formula  symmetry  case  method  mean binding energy of O in the voids [eV per atom]  swelling on filling with O [%]  energy above rivals once filled with O [meV per atom]
Cr4Ge2O9  R32  element: O  r²SCAN+U  2.84  11.2  28